Calculated properties

## CdTiSiO5 [C2/c]
r²SCAN results
unit cell volume (Z = 4): 365.1 Å³